HSE06 gives monoclinic Ag₂ZnF₅ (space group Cc) a calculated min. direct gap of 0.82 eV.

r2SCAN+U gives Ruddlesden-Popper dicalcium manganate (space group I4₁/acd) a calculated min. direct gap of 1.62 eV.

HSE06 predicts that monoclinic CdGa₂Se₂S₂ (space group C2) has a calculated min. direct gap of 2.79 eV and a calculated band gap with SOC of 2.73 eV. In the lab, CdGa2Se2S2 (phase not stated) shows a band gap of 2.67 eV (300 K, direct, absorption).

HSE06 gives SrSn4Se5 (space group Immm) a calculated min. direct gap of 0.52 eV, a calculated band gap with SOC of 0.38 eV and a calculated Eg^dir (with SOC) of 0.40 eV.

r2SCAN+U gives Sr3CoRuO6 (space group C2/c) a calculated min. direct gap of 0.77 eV.

HSE06 predicts that monoclinic SrFe₂F₆ (space group C2/m) has a calculated min. direct gap of 3.86 eV.

HSE06 predicts that SiTeS (space group Pbam) has a calculated min. direct gap of 2.89 eV, a crystallographic density Dx of 2.71 g/cm^3 and an energy relative to competing phases of 24 meV/atom.

GW (G0W0 from r2SCAN) gives In2TeSe2 (space group I41md) a calculated min. direct gap of 2.65 eV, a Z(VBM) of 0.76, a QP weight at the CBM of 0.79, a calculated band gap with SOC of 2.49 eV and a calculated Eg^dir (with SOC) of 2.49 eV.

HSE06 gives monoclinic C₂HCsN₈ (space group Pc) a calculated min. direct gap of 5.08 eV and a calculated band gap with SOC of 5.08 eV.

r2SCAN predicts that orthorhombic Ca₃NbAs₃O (space group Pnma) has a calculated min. direct gap of 1.51 eV.

HSE06 gives tetragonal C₃₃H₂₀ (space group I4̄) a calculated min. direct gap of 4.24 eV and a calculated band gap with SOC of 4.22 eV.

HSE06 predicts that ZnSO4 (space group F-43m) has a calculated min. direct gap of 6.50 eV and a calculated band gap with SOC of 6.49 eV.

r2SCAN gives CsK2AuO2 (space group Pnma) a calculated min. direct gap of 2.60 eV and a calculated band gap with SOC of 2.41 eV.

HSE06 gives orthorhombic LaSi₂P₆ (space group Cmc2₁) a calculated min. direct gap of 1.47 eV and a calculated band gap with SOC of 1.45 eV.

HSE06 gives monoclinic Cs₃LiHfO₄ (space group P2₁/m) a calculated min. direct gap of 3.32 eV, a calculated band gap with SOC of 3.29 eV, a crystallographic density Dx of 4.55 g/cm^3 and an energy relative to competing phases of 34 meV/atom.

r2SCAN+rVV10 gives rhombohedral PbLa₂Br₂ (space group R3̄m) a calculated min. direct gap of 0.66 eV and a calculated band gap with SOC of 0.15 eV.

HSE06 predicts that monoclinic BaThWN₄ (space group P2₁/m) has a calculated min. direct gap of 3.37 eV, a calculated band gap with SOC of 3.38 eV and a calculated Eg^dir (with SOC) of 3.38 eV.

HSE06 gives monoclinic K₂La₂SnS₆ (space group C2/m) a calculated min. direct gap of 2.55 eV, a calculated band gap with SOC of 2.38 eV and a calculated Eg^dir (with SOC) of 2.55 eV.

HSE06 gives Ca3GeSe4 (space group Pmm2) a calculated min. direct gap of 1.51 eV and a calculated band gap with SOC of 1.44 eV.

HSE06 predicts that triclinic C₁₆H₁₃Cl (space group P1̄) has a calculated min. direct gap of 4.09 eV and a calculated band gap with SOC of 4.01 eV.

HSE06 gives CaMo2O4 (space group Cmcm) a calculated min. direct gap of 2.89 eV.

HSE06 gives orthorhombic Ag₂CdSiTe₂Se₂ (space group Fmm2) a calculated min. direct gap of 1.03 eV, a calculated band gap with SOC of 0.89 eV and a calculated Eg^dir (with SOC) of 0.94 eV.

r2SCAN gives cubic Tb₂Ti₂O₇ (terbium titanate) (space group Fd3̄m) (remark: 4f levels left out) a calculated min. direct gap of 3.29 eV.

HSE06 gives orthorhombic Gd₂Te₃ (gadolinium sesquitelluride) (space group Pnma) a calculated min. direct gap of 0.47 eV.